Computed values

compound; symmetry; system; functional; remark; result
InSH; Pm, monoclinic; +2% uniaxial strain along [001], other dimensions held; r²SCAN+D3(BJ); -; "strain energy 1.503 meV atom⁻¹; uniaxial stress (tension positive) 1.227 GPa"
CuO (cupric oxide); C2/c, monoclinic; gap: own, wavelength: 589, thickness: 30; r²SCAN+U with independent particles and r²SCAN+U's gap, where absorption reaches 1 per μm; by direct transitions alone, 0.34 eV above the indirect gap; photon energy at α = 1 × 10⁴ cm⁻¹ 1.78 eV
MgIr2Al3; P4/mmm, tetragonal; -; DFT-PBEsol; -; computed bandgap energy 0.0 eV
Cmcm ScGe2(021) on Pm-3m YPd3(110); -; -; r²SCAN+rVV10; -; "work of separation (WoS) 3.24 J m⁻²; shortest film–substrate distance 2.39 Å; contact potential difference V_CPD 0.20 eV"
Cu3AsS4; Pmn21, orthorhombic; antisite arsenic on the copper sublattice (As_Cu), site 2a at 0 0.16 0, in the growth that favours it most; r²SCAN with HSE06 band edges; further charges may be stable; energy of defect formation with the Fermi level at the gap centre 2.11 eV
Mn3CoP4; Pm, monoclinic; -; DFT-r2SCAN; -; "manganese 3d occupation number per atom 5.9; centre of gravity of the occupied Mn 3d states with respect to the Fermi energy -2.64 eV; cobalt 3d occupation number per atom 8.0; centre of gravity of the occupied Co 3d states with respect to the Fermi energy -2.43 eV; phosphorus 3p occupation number per atom 3.6; centre of gravity of the occupied P 3p states with respect to the Fermi energy -4.91 eV"
HfNbC2; P-6m2; -; HISS; -; lowest zone-center optical phonon frequency (negative if imaginary) 213.8 cm⁻¹
YInF6; Fm-3m, cubic; sulfur dopant on a fluorine site (S_F); r²SCAN with HSE06 band edges; further charges may be stable; "zero-phonon line for hole capture in charge state -1 5.09 eV; structural relaxation energy after a defect of charge -1 captures a hole 1.63 eV; average phonon energy ⟨ħω⟩ for hole trapping at a defect of charge -1 33 meV; lower limit on the Huang–Rhys factor for hole capture by a center of charge -1 48.9; classical activation barrier to radiationless hole capture at a centre of charge -1 1.83 eV; luminescence band maximum for radiative capture of a hole by the defect with charge -1 3.46 eV"
Ra2MgAs2; Ibam, orthorhombic; -; r²SCAN+rVV10 shifted to the HSE06 gap; -; "zero-frequency electronic refractive index 2.85; clamped-ion dielectric permittivity ε(∞) 8.11; 589 nm refractive index 3.47; zero-frequency electronic birefringence Δn(0) 0.126; Δn(589 nm) 0.246; photon energy at which the direct absorption coefficient reaches 1 μm⁻¹ 1.42 eV"
ordered HgTe0.75S0.25; P-4m2, tetragonal; -; r²SCAN+rVV10; -; E_form -0.2 eV atom⁻¹
Ba2Pd3O5; Cmmm, orthorhombic; at 15 GPa; DFT-PBEsol; -; density of states within about 0.2 eV of the Fermi energy 0.541 states/eV per atom
Ba2Sc2O5; P4/mmm, tetragonal; -; DFT-r2SCAN; -; "electron–LO-phonon coupling constant αe 2.81; electron polaron binding energy Ep 165 meV; polaron mass for electrons 1.3 m_0; Fröhlich polaron coupling constant for holes 4.46; hole polaron binding energy 257 meV; averaged LO-phonon energy ELO 57 meV"
LiTaO2; P63/mmc, hexagonal; -; DFT-r2SCAN; -; E_form -2.6 eV atom⁻¹
Cu3CdCl8; C2/m, monoclinic; -; r²SCAN+rVV10; -; "distance to the convex hull 33 meV atom⁻¹; cohesive energy of the solid 2.95 eV atom⁻¹; ρ_calc 3.70 g/cm^3"
CdIn2GeAs4; I-42m; interstitial H; r²SCAN+rVV10 with HSE06 band edges; -; "(+/0) level relative to the valence band maximum 0.46 eV; (+/0) level's depth below the conduction band minimum 0.00 eV"
BeGeP2; Pna21; (110) surface; DFT-r2SCAN; -; surface energy σ 1.0 J m⁻²
Zr4Mo3; P6/mmm; -; DFT-r2SCAN; -; "optical dielectric constant (real part, 633 nm) -7.1; imaginary part of the dielectric function at 633 nm 36"
CaLaCd2; Fm-3m, cubic; -; DFT-HSE06; -; "density of states within about 0.2 eV of the Fermi energy 0.549 states/eV per atom; Fermi-surface average of vF 5.956 10⁵ m/s"
La2Cu0.25Pd0.75O4; I4/mmm, tetragonal; statistically disordered mixed crystal; DFT-r2SCAN; -; mean absolute spin magnetic moment within Cu atomic spheres 0.50 μ_B
Au2Sn3(0001) surface; P63/mmc, hexagonal; 13.1 Å film; DFT-PBEsol; doubtful; density of states within about 0.2 eV of the Fermi energy 0.542 states/eV per atom
CaNiGa4; Cmcm; (010) surface, ending in Ga over Ca; DFT-r2SCAN; -; work function φ 3.9 eV
3R-copper indium oxide(11-20) surface; -; top layer CuInO2, then CuInO2; DFT-r2SCAN; -; "empty surface state depth below EC 0.24 eV; isotropic surface stress f (tensile positive) 0.7 N/m"
As2Te3O11(01-1) surface; P-1, triclinic; top layer Te3O8, then 3 O, from the bulk band edges; DFT-HSE06; -; surface IP 7.4 eV
C13H10FNO; P-1, triclinic; -; r²SCAN+rVV10; -; "distance to the convex hull 219 meV atom⁻¹; cohesive energy of the solid 5.26 eV atom⁻¹; ρ_calc 1.52 g/cm^3"
Li3Pt2Ge2; R-3m, rhombohedral; -; DFT-r2SCAN; -; N(EF) 0.30 per eV per atom
Ac2Nb2O7; Fd-3m; -; DFT-r2SCAN; -; E_form -3.2 eV atom⁻¹
Na2MnF5; P21/c, monoclinic; -; r²SCAN+U; -; "C44 15.1 GPa; C55 12.3 GPa; C66 9.8 GPa; C15 -1.2 GPa; C25 -5.3 GPa; C35 -2.1 GPa"
Y2N; P-3m1, trigonal; -; DFT-HSE06; -; E_form -1.1 eV atom⁻¹
KBa2Cr2F11; I4/mmm, tetragonal; -; r²SCAN+U; -; "me* (DOS) 4.1 m_0; effective conduction band density of states (300 K) 2.1e+20 cm^-3; energy separation to the next conduction band of the same spin 0.20 eV; hole effective mass 34 m_0; hole density-of-states effective mass 18 m_0; effective density of states in the valence band at 300 K 2e+21 cm^-3"
RbBeTiTe3; P21/m; -; r²SCAN+rVV10; -; "Ti 3d projected DOS at the Fermi level (states/eV per Ti atom) 0.49; Te 5s projected DOS at the Fermi level (states/eV per Te atom) 0.001; Te 5p projected DOS at the Fermi level (states/eV per Te atom) 0.032"
InTaO4 (indium tantalate); Pnc2, orthorhombic; -; DFT-r2SCAN; -; "closest Ta–O contact distance 1.90 Å; closest In–O contact distance 2.11 Å"
SrAu2SiS4; I222; -; r²SCAN+rVV10; -; "K/G 3.13; longitudinal wave velocity 3.03 km/s; S-wave velocity VS 1.43 km/s; average sound velocity 1.61 km/s; Debye temp. 169 K; κph,min 0.41 W/(m·K)"